First-principles data

tetragonal ordered AlSb₀.₅P₀.₅ (I4̄2d, #122), temp. 300 K | r2SCAN+rVV10 | a-axis lattice thermal conductivity of a single 100 nm grain: 8.6 W/(m K) | b-axis lattice thermal conductivity of a single 100 nm grain: 8.6 W/(m K) | lattice contribution to the thermal conductivity along c within one grain of size 100 nm: 7.6 W/(m K)
weberite lead pyroantimonate (Ima2, #46), temp. 600 K | r2SCAN | a-axis lattice thermal conductivity of a single 100 nm grain: 1.3 W/(m K) | b-axis lattice thermal conductivity of a single 100 nm grain: 1.1 W/(m K) | lattice contribution to the thermal conductivity along c within one grain of size 100 nm: 1.1 W/(m K)
Zn2PdO4 (Imma), at 600 K | r2SCAN | a-axis lattice thermal conductivity of a single 100 nm grain: 4.0 W/(m K) | b-axis lattice thermal conductivity of a single 100 nm grain: 6.2 W/(m K) | lattice contribution to the thermal conductivity along c within one grain of size 100 nm: 3.7 W/(m K)
CrOSe (C2/m), at 300 K | r2SCAN | a-axis lattice thermal conductivity of a single 100 nm grain: 6.5 W/(m K) | b-axis lattice thermal conductivity of a single 100 nm grain: 10 W/(m K) | lattice contribution to the thermal conductivity along c within one grain of size 100 nm: 12 W/(m K)
tetragonal BeLiP (P4/nmm, #129), temp. 300 K | r2SCAN | a-axis lattice thermal conductivity of a single 100 nm grain: 8.9 W/(m K) | b-axis lattice thermal conductivity of a single 100 nm grain: 8.9 W/(m K) | lattice contribution to the thermal conductivity along c within one grain of size 100 nm: 3.6 W/(m K)
monoclinic AgAuSe (P2₁, #4), temp. 300 K | r2SCAN+rVV10 | a-axis lattice thermal conductivity of a single 100 nm grain: 0.31 W/(m K) | b-axis lattice thermal conductivity of a single 100 nm grain: 0.83 W/(m K) | lattice contribution to the thermal conductivity along c within one grain of size 100 nm: 0.70 W/(m K)
Rb2PtAs2 (Cmcm), at 300 K | r2SCAN+rVV10 | a-axis lattice thermal conductivity of a single 100 nm grain: 0.47 W/(m K) | b-axis lattice thermal conductivity of a single 100 nm grain: 0.36 W/(m K) | lattice contribution to the thermal conductivity along c within one grain of size 100 nm: 0.64 W/(m K)
orthorhombic CoF₂O₃W (Cmcm, #63), temp. 300 K | r2SCAN+U | a-axis lattice thermal conductivity of a single 100 nm grain: 2.7 W/(m K) | b-axis lattice thermal conductivity of a single 100 nm grain: 1.9 W/(m K) | lattice contribution to the thermal conductivity along c within one grain of size 100 nm: 1.7 W/(m K)
monoclinic S₂TeZr (P2₁/m, #11), temp. 300 K | r2SCAN+rVV10 | a-axis lattice thermal conductivity of a single 100 nm grain: 5.1 W/(m K) | b-axis lattice thermal conductivity of a single 100 nm grain: 6.3 W/(m K) | lattice contribution to the thermal conductivity along c within one grain of size 100 nm: 0.64 W/(m K)
orthorhombic CuRhSe₄Sn (Imma, #74), temp. 300 K | r2SCAN | a-axis lattice thermal conductivity of a single 100 nm grain: 2.4 W/(m K) | b-axis lattice thermal conductivity of a single 100 nm grain: 2.7 W/(m K) | lattice contribution to the thermal conductivity along c within one grain of size 100 nm: 2.2 W/(m K)
LaYO2(O2) (Cm), at 600 K | r2SCAN | a-axis lattice thermal conductivity of a single 100 nm grain: 3.6 W/(m K) | b-axis lattice thermal conductivity of a single 100 nm grain: 3.3 W/(m K) | lattice contribution to the thermal conductivity along c within one grain of size 100 nm: 2.5 W/(m K)
HfGeS3 (Pnma), at 300 K | r2SCAN+rVV10 | a-axis lattice thermal conductivity of a single 100 nm grain: 0.65 W/(m K) | b-axis lattice thermal conductivity of a single 100 nm grain: 7.2 W/(m K) | lattice contribution to the thermal conductivity along c within one grain of size 100 nm: 0.48 W/(m K)